Simulation summary

Br4 Cu1 Li1 Rb2 (#70); PBE; cell volume V: 2110 Å³; number of formula units Z: 8
Ba1 Mn2 O5 Y1 (#123); PBE; volume of the unit cell (9 atoms): 116.9 Å³; volume per atom: 12.99 Å³
hexagonal TaB2; PET-OMAD-S (machine-learned potential); conventional cell volume (Z = 1): 27.10 Å³
O6 Sr2 Ti1 Zr1 (#127); SevenNet-0 (machine-learned potential); volume of the conventional unit cell: 265.6 Å³; number of formula units Z: 2